Crystal; Symmetry; System; Functional; Remark; Result
Cs2InSb; P21/m; -0.5% uniaxial strain along [010]; AM05; -; "hole mass (harmonic mean over directions) 0.940 m_e; energy relative to the unstrained cell 0.095 meV/atom; uniaxial stress, positive in tension -0.131 GPa"
LaAgCdAs2; P3m1, No. 156; -; PBEsol; -; "hole mass (harmonic mean over directions) 0.144 m_e; shear modulus (Hill average) 28.23 GPa; Young's modulus (Hill average) 75.11 GPa; elastic constant C11 134.9 GPa; elastic constant C12 47.29 GPa"
Sc2GaAlN4; I-4, No. 82; -; r2SCAN; -; hole mass (harmonic mean over directions) 2.620 m_e
Al3PO7; R3m, No. 160; -; LDA; -; hole mass (harmonic mean over directions) 2.627 m_e
C10H5Cl2NO2; P-1, No. 2; -; rVV10; doubtful; hole mass (harmonic mean over directions) 4.515 m_e
Zn3HgS3Se; Amm2, No. 38; -; PBEsol; -; "hole mass (harmonic mean over directions) 0.242 m_e; shear modulus (Hill average) 26.68 GPa; Young's modulus (Hill average) 71.02 GPa; highest zone-centre vibration of the computed cell 321.2 cm⁻¹; Poisson's ratio (Hill average) 0.331; longitudinal speed of sound in a polycrystal 4.364 km/s"
wurtzite LiBr; P63mc; at 3 GPa; WC; -; hole mass (harmonic mean over directions) 0.917 m_e
LaAgZnSb2; P3m1, No. 156; -; r2SCAN; doubtful: the gap is so narrow that the bands may be inverted; hole mass (harmonic mean over directions) 0.151 m_e
ScYAl2N4; P2/m, No. 10; -; PBEsol; -; "hole mass (harmonic mean over directions) 0.463 m_e; shear modulus (Hill average) 132.1 GPa; Young's modulus (Hill average) 328.8 GPa; Poisson's ratio (Hill average) 0.245; longitudinal speed of sound in a polycrystal 9.015 km/s"
MgPb2I6; C2/m, No. 12; -; GLLB-SC; -; hole mass (harmonic mean over directions) 0.746 m_e
Sn3GeRuP4; P1; -; PBEsol; -; "hole mass (harmonic mean over directions) 0.819 m_e; shear modulus (Hill average) 55.90 GPa; Young's modulus (Hill average) 140.2 GPa; highest zone-centre vibration of the computed cell 373.4 cm⁻¹; energy of mixing from Ge4RuP4 and Sn4RuP4 in the P1 structure 21.67 meV/atom; Poisson's ratio (Hill average) 0.254"
InAl2BAs4; Amm2, No. 38; -; LAK; -; hole mass (harmonic mean over directions) 0.217 m_e